{"formula": "perovskite ZrBaS3", "sg": "Pnma, orthorhombic", "xc": "r2SCAN+rVV10", "volume of the conventional unit cell [Å³]": 497.2, "number of atoms in the cell": 20}
{"formula": "TaKN2", "sg": "Fd-3m, cubic", "xc": "HSE", "volume of the conventional unit cell (32 atoms) [Å³]": 689.3}
{"formula": "PdMgTe", "sg": "F-43m, cubic", "xc": "r²SCAN", "volume of the conventional unit cell (12 atoms) [Å³]": 257.4}
{"formula": "Ba4Au2AsP", "sg": "P2/m", "xc": "PET-OMat-S+D3(BJ) (machine-learned potential)", "volume of the conventional unit cell [Å³]": 293.3, "number of atoms in the cell": 8}
{"formula": "BaSi6", "sg": "Cmcm, orthorhombic", "xc": "LDA", "volume of the conventional unit cell (28 atoms) [Å³]": 541.4}
{"formula": "Ga3AgP2Se2", "sg": "P-4m2, tetragonal", "xc": "r²SCAN", "volume of the conventional unit cell (Z = 1) [Å³]": 179.8, "volume per atom [Å³]": 22.48}
{"formula": "La3Si2O", "sg": "C2/c", "xc": "r2SCAN+rVV10", "volume of the conventional unit cell (24 atoms) [Å³]": 597.4}
{"formula": "Ba3P3O10Cl", "sg": "Pca2_1, orthorhombic", "xc": "r2SCAN+D4", "volume of the conventional unit cell (Z = 4) [Å³]": 1121}
{"formula": "PtMnF6", "sg": "Fm-3m, cubic", "xc": "r²SCAN", "volume of the conventional unit cell (32 atoms) [Å³]": 503.4}
{"formula": "Cd3HgZn2Te6", "sg": "Cm", "xc": "Stillinger-Weber (force field)", "volume of the conventional unit cell [Å³]": 767.0, "number of atoms in the cell": 24}
{"formula": "MgS", "sg": "F-43m", "xc": "rSCAN", "volume of the conventional unit cell [Å³]": 179.9, "number of atoms in the cell": 8, "volume per atom [Å³]": 22.49}
{"formula": "Rh3Si2Se2", "sg": "R-3m, rhombohedral", "xc": "SevenNet-l3i5 (machine-learned potential)", "volume of the conventional unit cell (hexagonal axes, Z = 3) [Å³]": 324.7}
{"formula": "B1 HfN", "xc": "LDA", "volume of the conventional unit cell [Å³]": 89.03, "number of formula units Z": 4, "volume per atom [Å³]": 11.13}
{"formula": "Sc3P2S", "sg": "Immm, orthorhombic", "xc": "r²SCAN", "volume of the conventional unit cell [Å³]": 221.2, "number of formula units Z": 2}
{"formula": "SnK2GeBr6", "sg": "R3, rhombohedral", "xc": "MACE-MPA-0+D3(BJ) (machine-learned potential)", "volume of the conventional unit cell (hexagonal axes) [Å³]": 1027, "number of formula units Z": 3}
{"formula": "Ir5NiSc2B2", "sg": "P4/mbm, tetragonal", "xc": "r²SCAN", "volume of the conventional unit cell [Å³]": 261.4, "number of formula units Z": 2}
{"formula": "HfMo2Nb2C5", "sg": "Imm2", "xc": "PET-MAD-S 1.6 (machine-learned potential)", "volume of the conventional unit cell (20 atoms) [Å³]": 221.3}
{"formula": "CrTiKH7", "sg": "Cmme, orthorhombic", "xc": "GGA-PBE", "volume of the conventional unit cell (40 atoms) [Å³]": 374.4}
{"formula": "AlNi2Ta", "sg": "Fm-3m, cubic", "xc": "optB88-vdW", "volume of the conventional unit cell [Å³]": 213.5, "number of formula units Z": 4}
{"formula": "In2AlSb3", "sg": "Cm", "xc": "r2SCANh+SOC", "volume of the conventional unit cell [Å³]": 788.6, "number of atoms in the cell": 24, "volume per atom [Å³]": 32.86}
{"formula": "Ti2BiNaO6", "sg": "R3, rhombohedral", "xc": "r²SCAN", "volume of the conventional unit cell (hexagonal axes) [Å³]": 352.5, "number of atoms in the cell": 30}
{"formula": "GaPdLiH6", "sg": "P-31c, trigonal", "xc": "GGA-PBEsol", "volume of the conventional unit cell [Å³]": 150.2, "number of formula units Z": 2}
{"formula": "MgZnTe2", "sg": "R3m", "xc": "GGA-PBEsol", "volume of the conventional unit cell (hexagonal axes, 24 atoms) [Å³]": 734.0}
{"formula": "NiCoO3", "sg": "R-3, rhombohedral", "xc": "CHGNet 0.3.0 (machine-learned potential)", "volume of the conventional unit cell (hexagonal axes, Z = 6) [Å³]": 283.2}
{"formula": "WSi", "sg": "P213", "xc": "MACE-MPA-0 (machine-learned potential)", "volume of the conventional unit cell [Å³]": 117.4, "number of formula units Z": 4}
{"formula": "OsCrLaNaO6", "sg": "P2_1, monoclinic", "xc": "r2SCAN+U", "volume of the conventional unit cell [Å³]": 231.6, "number of formula units Z": 2}
{"formula": "Cs2PuO2Br4", "sg": "C2/m", "xc": "GGA-PBEsol", "volume of the conventional unit cell [Å³]": 573.4, "number of formula units Z": 2}
{"formula": "V7Co5H10", "sg": "P4/mmm", "xc": "r²SCAN", "volume of the conventional unit cell (22 atoms) [Å³]": 174.2}
{"formula": "Ga2O3", "sg": "R3m", "xc": "AM05", "volume of the conventional unit cell (hexagonal axes, 15 atoms) [Å³]": 157.0}
{"formula": "Sr2Ca2SiGe", "sg": "P-4m2, tetragonal", "xc": "TM", "volume of the conventional unit cell [Å³]": 198.8, "number of formula units Z": 1}
{"formula": "chalcopyrite InLiS2", "sg": "I-42d, tetragonal", "xc": "r²SCAN", "volume of the conventional unit cell (Z = 4) [Å³]": 365.9}
{"formula": "TiTe2", "sg": "R-3m", "xc": "r2SCAN+rVV10", "volume of the conventional unit cell (hexagonal axes) [Å³]": 254.3, "number of atoms in the cell": 9, "volume per atom [Å³]": 28.26}